Calculated properties

1. MoTa₅ [P4/mmm]: GGA-PBEsol cell volume per atom 17.2 Å³ per atom
2. Sn₂Zn₂Sr(010) slab [P2₁/m], 9.0 Å thick film: r2SCAN+SOC electron work function 3.85 eV
3. AlAu₂La [R3̄m]: PET-OMat-S (machine-learned potential) (remark: doubtful: it relaxed to a cell whose proportions differ from the given one's by over 8%) K0 82 GPa
4. AsO₂ [Pnma]: r2SCAN+rVV10 rms vibrational amplitude of arsenic along a single axis at T = 298 K 0.094 Å, rms vibrational amplitude of oxygen along a single axis at T = 298 K 0.116 Å